Simulation summary

r²SCAN run on Y6Ru2Ag [Immm] finished: convex hull distance ΔE_hull = 39 meV atom⁻¹, crystal binding energy relative to isolated atoms = 4.75 eV/atom, DOS(E_F) = 0.86 per eV per atom, bare Sommerfeld coefficient = 18.18 mJ/(mol K²), crystal density = 6.07 g/cm^3
r²SCAN run on MoPt3 intermetallic [#123] finished: convex hull distance ΔE_hull = 44 meV atom⁻¹, crystal binding energy relative to isolated atoms = 5.94 eV/atom, DOS(E_F) = 0.73 per eV per atom, bare Sommerfeld coefficient = 6.88 mJ/(mol K²), crystal density = 18.59 g/cm^3, formation energy E_f calculated with spin–orbit coupling (SOC) = -0.260 eV/atom
r²SCAN run on Ba5Ga2Al3Pb intermetallic [#187] finished: convex hull distance ΔE_hull = 0.0 meV atom⁻¹, crystal binding energy relative to isolated atoms = 3.21 eV/atom, DOS(E_F) = 0.24 per eV per atom, bare Sommerfeld coefficient = 6.4 mJ/(mol K²), crystal density = 5.29 g/cm^3, formation energy E_f calculated with spin–orbit coupling (SOC) = -0.539 eV/atom
r2SCAN+rVV10 run on BaAu2AsSe4 [I222] finished: convex hull distance ΔE_hull = 120 meV atom⁻¹, crystal binding energy relative to isolated atoms = 3.57 eV/atom, DOS(E_F) = 0.43 per eV per atom, bare Sommerfeld coefficient = 8.00 mJ/(mol K²), crystal density = 6.94 g/cm^3, formation energy E_f calculated with spin–orbit coupling (SOC) = -0.590 eV/atom
r²SCAN run on ScAgIn2 [P4/mmm] finished: convex hull distance ΔE_hull = 29 meV atom⁻¹, crystal binding energy relative to isolated atoms = 3.28 eV/atom, DOS(E_F) = 0.56 per eV per atom, bare Sommerfeld coefficient = 5.32 mJ/(mol K²), crystal density = 7.56 g/cm^3
r2SCAN+rVV10 run on cesium sodium tin antimonide (Cs2NaSnSb2) [#72] finished: convex hull distance ΔE_hull = 0.0 meV atom⁻¹, crystal binding energy relative to isolated atoms = 2.50 eV/atom, DOS(E_F) = 0.23 per eV per atom, bare Sommerfeld coefficient = 3.30 mJ/(mol K²), crystal density = 4.56 g/cm^3, formation energy E_f calculated with spin–orbit coupling (SOC) = -0.546 eV/atom
r²SCAN run on VAu3 intermetallic [#129] finished: convex hull distance ΔE_hull = 95 meV atom⁻¹, crystal binding energy relative to isolated atoms = 3.77 eV/atom, DOS(E_F) = 0.29 per eV per atom, bare Sommerfeld coefficient = 2.72 mJ/(mol K²), crystal density = 15.67 g/cm^3, formation energy E_f calculated with spin–orbit coupling (SOC) = -0.048 eV/atom
r2SCAN+rVV10 run on HfBi2 intermetallic [#69] finished: convex hull distance ΔE_hull = 53 meV atom⁻¹, crystal binding energy relative to isolated atoms = 4.09 eV/atom, DOS(E_F) = 0.50 per eV per atom, bare Sommerfeld coefficient = 3.54 mJ/(mol K²), crystal density = 11.73 g/cm^3, formation energy E_f calculated with spin–orbit coupling (SOC) = -0.149 eV/atom
r²SCAN run on MnAs4 [C2/m] finished: convex hull distance ΔE_hull = 76 meV atom⁻¹, crystal binding energy relative to isolated atoms = 3.04 eV/atom, DOS(E_F) = 0.40 per eV per atom, bare Sommerfeld coefficient = 4.75 mJ/(mol K²), crystal density = 5.54 g/cm^3
r²SCAN run on Sr5Pt2Au intermetallic [#140] finished: convex hull distance ΔE_hull = 0.0 meV atom⁻¹, crystal binding energy relative to isolated atoms = 3.71 eV/atom, DOS(E_F) = 0.58 per eV per atom, bare Sommerfeld coefficient = 10.96 mJ/(mol K²), crystal density = 6.80 g/cm^3, formation energy E_f calculated with spin–orbit coupling (SOC) = -0.714 eV/atom
r²SCAN run on strontium platinum tin germanide (Sr2Pt3SnGe4) [#115] finished: convex hull distance ΔE_hull = 46 meV atom⁻¹, crystal binding energy relative to isolated atoms = 4.65 eV/atom, DOS(E_F) = 0.37 per eV per atom, bare Sommerfeld coefficient = 8.6 mJ/(mol K²), crystal density = 9.37 g/cm^3, formation energy E_f calculated with spin–orbit coupling (SOC) = -0.697 eV/atom
r²SCAN run on Sc4InN2S [P-6m2] finished: convex hull distance ΔE_hull = 40 meV atom⁻¹, crystal binding energy relative to isolated atoms = 5.60 eV/atom, DOS(E_F) = 0.45 per eV per atom, bare Sommerfeld coefficient = 8.56 mJ/(mol K²), crystal density = 4.66 g/cm^3